Simulation summary

Task: estimate the DFT-r2SCAN result for Zr6Li6HCl18 (space group P1).
Answer: average net Bader charge per Li atom 0.92 e, average net Bader charge per Zr atom 1.54 e, average net Bader charge per H atom -0.80 e and average net Bader charge per Cl atom -0.78 e

Q: What does r²SCAN shifted to the HSE06 gap give for anhydrous thallium alum (space group P-3m1)?
A: The refractive index extrapolated to infinite wavelength is 1.63, the high-frequency dielectric constant is 2.65, the refractive index at 589 nm is 1.64, the long-wavelength birefringence is 0.011, the refractive-index anisotropy at 589 nm is 0.011 and the Abbe value is 62.

Q: What does r²SCAN+rVV10 give for BeY4I5 (space group C2/m)?
A: The yttrium 4d density of states at the Fermi energy per eV per yttrium atom is 0.68 and the iodine 5p density of states at the Fermi energy per eV per iodine atom is 0.027.

Q: What does r²SCAN+U give for PtMnAsO6 (space group C2/c) (at 300 K)?
A: The median speed of heat-carrying phonons along the lowest-κ direction is 1.8 km/s and the median lifetime of the phonons responsible for heat conduction along the hardest heat-flow direction is 15 ps.